DFT results

We ran r2SCAN on L12 titanium trialuminide [Pm-3m] and found that its single-crystal elastic constant C11 is 208 GPa, its single-crystal elastic constant C12 is 70.2 GPa and its single-crystal elastic constant C44 is 86.2 GPa.

We ran r²SCAN+rVV10 with HSE06 band edges on Ba$_3$W$_2$O$_9$(01-12) covered by Cu(100) (remark: this method failed a lab check: a barrier's change between two metals on one substrate) and found that its n-type SBH is 1.25 eV and its p-type SBH is 3.68 eV.

We ran PBEsol on cubic ScRhCuAl [F-43m] and found that its elastic Debye temperature θ$_D$ is 371.0 K.

As measured, La2ZrS5 (Pnma) has a density of 5.065 g/cm³ (X-ray). When orthorhombic La$_2$ZrS$_5$ [Pnma] is calculated with r2SCAN, the formation energy relative to the convex hull is 0.0 meV per atom, the cohesive energy per atom is 5.84 eV/atom and the ρ$_{calc}$ is 4.95 g/cm^3.